Computed values

r2SCAN and r2SCAN+rVV10 gives Sb2S3 (space group P21/m) (remark: has imaginary modes) an ion-clamped dielectric constant of 13.3, a refractive index of 3.65, a birefringence δ of 1.516, an electronic zero-frequency reflectivity R(0) of 0.325, an optical polarizability of 24.2 Å³ per formula unit and a max. polar LO freq. of 341 cm⁻¹. In the lab, Sb2S3 (Pnma) shows a refractive index of 3.308 (at 1550 nm, crystalline state, ellipsometry). In the lab, Sb2S3 (orthorhombic, Pnma) shows an electronic permittivity of 7.2 (in the basal plane). In the lab, Sb2S3 (stibnite, Pnma) shows a size of the birefringence of 0.75 (single crystal, at 589 nm, difference of two measured principal indices).